First-principles data

| Crystal | Symmetry | Method | Remark | Net moment per formula unit [μB] |
|---|---|---|---|---|
| W3Fe | R-3m | HISS | - | 0.00 |
| S4 Se2 V3 | P$\bar{3}$m1 | PBE+D3(BJ) | another spin order may be lower | 1.32 |
| Al6 Co4 Mo1 W1 | I4/mmm | revTPSS | another spin order may be lower | 1.30 |
| Ba2SrY2Cu2PtO10 | C2/m | r2SCAN meta-GGA | - | 0.00 |
| CuTe5 | C2/m | rev-vdW-DF2 | - | 0.00 |
| Co2 Cr1 Ni9 | P4/mmm | HISS | - | 13.48 |
| In4 Mg1 Ni1 | I4/mcm | r2SCAN+rVV10 | - | 0.00 |
| MoSiN3H | R3m | r2SCAN+rVV10 | - | 0.00 |
| F8 Mg2 Ni1 Sr1 | P2/m | HISS | another spin order may be lower | 2.00 |
| Ga1 Ge3 Sc4 Y5 | Cm | r2SCAN meta-GGA | the magnetic order is undecided | 4.25 |
| Mo5Ge3 | P63/mcm | r2SCAN meta-GGA | - | 0.83 |
| La1 Mg1 Sn2 | I$\bar{4}$2m | r2SCAN meta-GGA | - | 0.00 |
| Ba1 Fe1 La1 Mn1 O6 | I$\bar{4}$ | r2SCAN meta-GGA | the magnetic order is undecided | 8.0 |
| Na1 O6 Rb1 Sb2 | C2/m | r2SCAN+rVV10 | - | 0.00 |
| ZnC$_2$H$_6$ | Pnnm | r2SCAN+rVV10 | - | 0.00 |
| Cu2 Hf1 In2 O8 Sn1 | Imm2 | rSCAN | - | 0.34 |
| Hf2TiAl | Fm-3m | DFT (PBEsol) | another spin order may be lower | 1.6 |
| Nb2 O6 Sr1 Ti2 | P4/mmm | r2SCANh | - | 0.00 |
| Ba1 Fe3 O7 Y1 | P312 | r2SCAN meta-GGA | - | 0.00 |
| Ag1 O10 Ti2 Tl1 V2 | Pna2$_1$ | r2SCAN+U | - | 0.00 |
| Ca2 H6 Li1 Mn1 | Fm$\bar{3}$m | DFT (PBE) | - | 0.00 |
| Cu2 Ga1 Te3 | Cc | r2SCAN meta-GGA | - | 0.00 |
| Ni12ZnGa3 | P4/mmm | r2SCAN meta-GGA | - | 4.31 |
| Bi1 Sb3 Se6 | P2$_1$/m | r2SCAN+rVV10 | - | 0.00 |
| Cu1 Li5 O3 | Immm | r2SCANh | - | 0.00 |
| Am1 Br6 Na3 | R3 | r2SCAN+rVV10 | - | 6.0 |
| Fe3 N1 V1 | Pm$\bar{3}$m | DFT (PBE) | doubtful; another spin order may be lower | 2.55 |
| Sc2 Si4 Y1 | Cmcm | r2SCAN meta-GGA | - | 0.00 |
| Co2 La7 Li1 O16 Sr1 | P1 | r2SCAN+U | - | 0.00 |
| Co1 Ni3 | C2/m | r2SCAN meta-GGA | another spin order may be lower | 3.96 |
| Eu1 Ni3 | R$\bar{3}$m | DFT-LDA | another spin order may be lower | 6.43 |
| Y3Fe4Al2 | P-1 | r2SCAN meta-GGA | - | 0.00 |